First-principles data

Task: estimate the r²SCAN+U result for tetragonal ScGeMoO₆ (P4₂nm).
Answer: distance to the next valence band of its spin 0.39 eV

Task: estimate the r²SCAN+rVV10 with HSE06 band edges result for the AlInAs₂(112) [zincblende (110)]/WSe₂(0001) interface.
Answer: valence offset (film less substrate) -0.12 eV and conduction offset (film less substrate) -0.14 eV

Task: estimate the rSCAN result for K2AgTlI4 (P2/m) (remark: doubtful: it includes the strain energy of another functional's geometry).
Answer: formation energy -1.16 eV/atom

Q: What does r2SCAN give for Ca2ZrPt3Si4 (P-4m2)?
A: The mean Bader basin volume (Ca) is 13.2 Å³, the mean Bader basin volume (Zr) is 14.6 Å³, the mean Bader basin volume (Pt) is 26.6 Å³ and the mean Bader basin volume (Si) is 16.0 Å³.

Task: estimate the r2SCAN result for monoclinic SnAu (P2₁/m).
Answer: colour CIELAB (L*) 91, colour CIELAB (a*) 0.00, colour CIELAB (b*) 3 and colour CIELAB (C*) 3

Task: estimate the r²SCAN with HSE06 band edges result for v_O in hexagonal HfSrSi₃O₉ (P6̄c2) (6k site at (0.42, 0.29, 0.25), growth conditions most favorable to the defect) (remark: further charges may be stable).
Answer: formation energy with Fermi level at valence band top (charge +2) -4.01 eV, formation energy with Fermi level at valence band top (charge +1) -0.96 eV and formation energy with Fermi level at valence band top (charge 0) 1.18 eV

Q: What does PBEsol give for NiAl12 (Im-3)?
A: The volume is 15.9 Å³/atom.

Q: What does r2SCAN give for the orthorhombic CaO₂(210) surface (Pna2₁) (O-terminated, with Ca beneath)?
A: The filled surface states above valence top is 0.43 eV, the empty surface states below conduction bottom is 0.21 eV and the tensile surface stress averaged over directions is 1.6 N/m.

Task: estimate the LDA+U result for Cu2NiO2 (C2/c) (spins up-up-down-down).
Answer: magnetic moment 0.00 μB/atom

Task: estimate the r2SCAN result for trigonal SrGeSeO₆ (P312).
Answer: electron density of states mass 0.60 m_e, effective density of conduction states at 300 K 1.2e+19 per cm³, distance to the next conduction band 3.01 eV, hole mass 8.0 m_e, hole density of states mass 21 m_e and effective density of valence states at 300 K 2.4e+21 per cm³

Task: estimate the PBEsol result for tetragonal Ni₄Pd₄Si₃Ge (I4mm) (remark: without LO-TO splitting).
Answer: highest zone-center phonon 424 cm-1

Q: What does r2SCAN give for orthorhombic Pt₂B (Pnnm)?
A: The density is 16.95 g/cm³, the energy above competing phases is -42 meV/atom, the cohesive energy is 6.14 eV/atom and the states at Fermi level is 0.20 per eV per atom.

Q: What does r²SCAN+U give for Sr3YNi2O8 (Amm2)?
A: The magnetisation is 0.067 T and the spin polarisation at Fermi level is 100 %.

Q: What does r²SCAN with HSE06 band edges give for Yb on Cu's site in CuAlSeS (I212121) (remark: further charges may be stable)?
A: The transition level above valence band (+1/-1) is 2.32 eV and the transition level below conduction band (+1/-1) is 0.30 eV.

Q: What does r2SCAN give for orthorhombic Al₄AuCoY₂ (Amm2)?
A: The plasma frequency is 3.60 eV, the rms Fermi velocity is 4.87 ×10⁵ m/s, the resistivity times mean free path is 19.9 ×10⁻¹⁶ Ω m², the lowest plasma frequency is 2.43 eV, the highest plasma frequency is 4.57 eV and the resistivity times mean free path along best axis is 12.5 ×10⁻¹⁶ Ω m².

Q: What does r2SCAN give for hexagonal Fe₆MgAs₄ (P6̄m2)?
A: The shear modulus is 44.5 GPa, the Young's modulus is 116 GPa, the Poisson ratio is 0.30, the density is 6.97 g/cm³, the hydrostatic bulk modulus is 97.8 GPa and the universal anisotropy index is 0.06.